First-principles data

| Formula | Space group | Method | Result |
|---|---|---|---|
| EuTi2Ir2 | I4/mmm | PET-OMat-S (machine-learned potential) | unit cell volume 199.5 Å³; number of atoms in the cell 10 |
| hexagonal Ta₂Mn₃Fe intermetallic | P6₃/mmc, no. 194 | r2SCAN | unit cell volume 163.0 Å³; number of formula units Z 2; volume per atom 13.58 Å³ |
| cubic Ir₄Mg₃In₅ intermetallic | P-43m, no. 215 | r2SCAN | unit cell volume (12 atoms) 248.7 Å³; volume per atom 20.73 Å³ |
| Cu5Sb2 | Ibam | r2SCAN | unit cell volume 426.4 Å³; number of atoms in the cell 28; volume per atom 15.23 Å³ |
| rhombohedral gallium aluminum arsenide (GaAl₃As₄) | R3m, no. 160 | PET-OMAD-S (machine-learned potential) | unit cell volume (hexagonal axes) 548.6 Å³; number of formula units Z 3 |
| tetragonal Ba1 O6 Sr1 Ta1 Zr1 | P4/nmm, no. 129 | PET-OMat-S (machine-learned potential) | unit cell volume (Z = 2) 286.4 Å³ |
| tetragonal LiTb₄Ni intermetallic | P4/mcc, no. 124 | r2SCAN | unit cell volume (12 atoms) 316.4 Å³; volume per atom 26.37 Å³ |
| Ca3Tl3SeS2Cl3 | Cm | rVV10 | unit cell volume 686.1 Å³; number of atoms in the cell 24 |
| monoclinic strontium cobalt tantalum oxide (Sr₂CoTaO₆) | Cm, no. 8 | r2SCAN | unit cell volume (Z = 4) 496.8 Å³; volume per atom 12.42 Å³ |
| trigonal magnesium platinum plutonium oxide (MgPtPuO₆) | P-31c, no. 163 | r2SCAN | unit cell volume (18 atoms) 214.6 Å³; volume per atom 11.92 Å³ |
| orthorhombic thallium manganese chloride (TlMnCl₃) | Pnma, no. 62 | PBEsol | unit cell volume (20 atoms) 482.3 Å³; volume per atom 24.11 Å³ |
| monoclinic S3 Se1 Ti1 Zr1 | Cm, no. 8 | rVV10 | unit cell volume (12 atoms) 265.4 Å³ |